First-principles data

When amorphous As29Sb10In9Se52 is calculated with r2SCAN+rVV10 (remark: a learned potential made the glass), the ρ is 4.91 g/cc.
When orthorhombic LiAlTiO4 [Imma] is calculated with r²SCAN, the mass density is 3.55 g/cc, the formation energy ΔE_cp relative to the most competing phases is 40 meV/atom and the cohesive energy per atom is 6.12 eV/atom.
When trigonal Sc2Zr3Te6 [P-31m] is calculated with r2SCAN+rVV10, the mass density is 6.39 g/cc, the formation energy ΔE_cp relative to the most competing phases is 79 meV/atom, the cohesive energy per atom is 4.93 eV/atom and the DOS at the Fermi level is 0.59 per eV per atom.
When rhombohedral ScTaB3H [R-3m] is calculated with r²SCAN, the mass density is 7.84 g/cc, the formation energy ΔE_cp relative to the most competing phases is 71 meV/atom, the cohesive energy per atom is 6.25 eV/atom and the DOS at the Fermi level is 0.10 per eV per atom.
When triclinic TeSeBr [P-1] is calculated with r2SCAN+rVV10, the mass density is 5.08 g/cc, the formation energy ΔE_cp relative to the most competing phases is 23 meV/atom and the cohesive energy per atom is 2.38 eV/atom.
When cubic Sc2OsRh [Fm-3m] is calculated with r²SCAN, the mass density is 9.67 g/cc, the formation energy ΔE_cp relative to the most competing phases is 22 meV/atom, the cohesive energy per atom is 6.12 eV/atom and the DOS at the Fermi level is 0.48 per eV per atom.
When cubic BaTiO3 [Pm-3m] is calculated with r²SCAN, the mass density is 6.08 g/cc, the formation energy ΔE_cp relative to the most competing phases is 9 meV/atom and the cohesive energy per atom is 6.43 eV/atom. Measurements on it find a density of 6 g/cm³ (cubic perovskite, approximate).
When orthorhombic Ir2VO7 [Immm] is calculated with r2SCAN+rVV10, the mass density is 7.97 g/cc, the formation energy ΔE_cp relative to the most competing phases is 134 meV/atom, the cohesive energy per atom is 5.35 eV/atom and the DOS at the Fermi level is 0.40 per eV per atom.
When amorphous Sn54Ga21Al13In12 oxide is calculated with r2SCAN+rVV10 (remark: a learned potential made the glass), the ρ is 6.028 g/cc, the Young's modulus is 121.189 GPa, the average cation CN is 5.438, the mean bond distance is 2.019 Å and the formation energy is -1.962 eV/atom.
When amorphous Fe60B25Nb15 is calculated with r²SCAN (remark: a learned potential made the glass), the ρ is 7.49 g/cc.
When tetragonal Sm5Zn4In [P4/mmm] is calculated with r²SCAN, the mass density is 7.63 g/cc, the formation energy ΔE_cp relative to the most competing phases is 4 meV/atom and the DOS at the Fermi level is 0.83 per eV per atom.
When orthorhombic RuSe2 [Pnnm] (no spin) is calculated with r2SCAN+rVV10, the mass density is 7.87 g/cc and the cohesive energy per atom is 4.56 eV/atom. Experimentally, RuSe2 (Pa-3) has a cohesive energy of 4.59 eV per atom (heats of formation). Experimentally, RuSe2 (pyrite, Pa-3) has a density of 8.25 g/cm³.